Calculated properties

TiZr2N (C2/m)
functional: DFT-PBEsol
cell volume V (Z = 2): 131.4 Å³

Ga2Y2Sc3N7 (R3m)
functional: DFT (r2SCAN)
unit cell volume (hexagonal axes): 493.9 Å³
number of atoms in the cell: 42
volume per atom: 11.76 Å³

ferroelectric sodium nitrite
functional: LAK
unit cell volume (8 atoms): 99.52 Å³
volume per atom: 12.44 Å³

Co3Pt2Fe2 (I4/mmm)
functional: MACE-MPA-0 (machine-learned potential)
unit-cell volume (14 atoms): 179.7 Å³

Ba3Tm2OsO9 (P-3m1)
functional: DFT (r2SCAN)
volume of the conventional unit cell: 224.1 Å³
number of atoms in the cell: 15

Al2AuPt3Mg4 (C2)
functional: r2SCAN+SOC
volume of the unit cell: 351.8 Å³
number of atoms in the cell: 20

FeZnCdPrO6 (P2_1)
functional: DFT (r2SCAN)
unit-cell volume (20 atoms): 223.2 Å³

VPO4 (vanadium(III) phosphate) (I-4)
functional: DFT-PBE
unit-cell volume: 209.6 Å³
number of formula units Z: 2

GaCaBr (P-3m1)
functional: r2SCAN+rVV10
unit cell volume: 164.6 Å³
number of formula units Z: 2

NaYP2O7 (sodium yttrium pyrophosphate) (P2_1)
functional: DFT (r2SCAN)
unit cell volume (Z = 2): 321.4 Å³

Ga2Al3YN6 (P3m1)
functional: DFT-PBEsol
volume of the unit cell: 115.8 Å³
number of atoms in the cell: 12
volume per atom: 9.646 Å³

Mn2NiWO6 (R3)
functional: PBE+U
unit-cell volume (hexagonal axes): 344.1 Å³
number of atoms in the cell: 30
volume per atom: 11.47 Å³

CaIn2P2 (P63/mmc)
functional: HSEsol
cell volume V (10 atoms): 240.6 Å³

Hg2AsCl (P3m1)
functional: PBE+D3(BJ)
unit cell volume (4 atoms): 107.1 Å³
volume per atom: 26.78 Å³

GaIrTiMg (F-43m)
functional: hybrid DFT (HSE06)
unit cell volume (16 atoms): 237.2 Å³
volume per atom: 14.82 Å³

V2ZrC (Cmcm)
functional: DFT-PBEsol
unit cell volume: 199.9 Å³
number of formula units Z: 4